formula & symmetry & functional & result \\
\hline
Al4Zr3C6 & #166 & PBEsol & volume of the conventional unit cell (hexagonal axes) 468.5 Å³; number of formula units Z 3 \\
UO2 & Fm-3m & r2SCAN & volume of the conventional unit cell (Z = 4) 163.6 Å³ \\
In4LaCd & #123 & OFR2 & volume of the conventional unit cell 155.4 Å³; number of formula units Z 1; volume per atom 25.90 Å³ \\
HfNbMnFe & #216 & r2SCAN & volume of the conventional unit cell 234.2 Å³; number of atoms in the cell 16 \\
BiCl & #12 & rVV10 & volume of the conventional unit cell 508.8 Å³; number of formula units Z 8 \\
CaTiNiAs2 & #119 & PBEsol & volume of the conventional unit cell 182.8 Å³; number of formula units Z 2 \\
ErNbC2 & #166 & PBEsol & volume of the conventional unit cell (hexagonal axes) 149.4 Å³; number of formula units Z 3; volume per atom 12.45 Å³ \\
CdGaAsSe & #160 & PBEsol & volume of the conventional unit cell (hexagonal axes, Z = 3) 301.9 Å³ \\
ZnPb3S3Se & Pmmm & PET-MAD-S 1.6 (machine-learned potential) & volume of the conventional unit cell (8 atoms) 200.0 Å³; volume per atom 25.00 Å³ \\
WSeS & #62 & r2SCAN+rVV10 & volume of the conventional unit cell 237.7 Å³; number of formula units Z 4 \\
CdHgSTe & #123 & PBE & volume of the conventional unit cell 101.4 Å³; number of atoms in the cell 4; volume per atom 25.34 Å³ \\
ZrTiO4 & I41/amd & rigid-ion Morse (force field) & volume of the conventional unit cell (24 atoms) 296.6 Å³; volume per atom 12.36 Å³ \\
YNi2GeSb & #107 & r2SCAN & volume of the conventional unit cell (10 atoms) 176.3 Å³ \\
PdAgH & P4/mmm & r2SCAN & volume of the conventional unit cell 34.71 Å³; number of atoms in the cell 3 \\
Ba6Bi3S2 & #139 & r2SCAN & volume of the conventional unit cell 980.8 Å³; number of formula units Z 2; volume per atom 44.58 Å³ \\
alpha-Cr & - & r2SCAN & volume of the conventional unit cell (2 atoms) 22.41 Å³ \\
Lu2NiCoO6 & P21/c & HSE06 & volume of the conventional unit cell (20 atoms) 206.4 Å³; volume per atom 10.32 Å³ \\
LaScAu2Ga2 & #12 & HSE06 & volume of the conventional unit cell (Z = 2) 253.5 Å³ \\
LuGaO2 & #194 & r2SCAN & volume of the conventional unit cell (Z = 2) 118.1 Å³ \\
ScTaO4 & #36 & MACE-MPA-0+D3(BJ) (machine-learned potential) & volume of the conventional unit cell (24 atoms) 306.4 Å³ \\
TaNi2Pd & #59 & r2SCAN & volume of the conventional unit cell (8 atoms) 105.3 Å³ \\
CsPCl6 & F-43m & PBEsol & volume of the conventional unit cell 1043 Å³; number of atoms in the cell 32; volume per atom 32.60 Å³ \\
Co2Rh2Pt & C2/m & r2SCAN & volume of the conventional unit cell 131.9 Å³; number of atoms in the cell 10 \\
Cd4Zn3S6Se & #160 & HSE06 & volume of the conventional unit cell (hexagonal axes, 42 atoms) 987.3 Å³ \\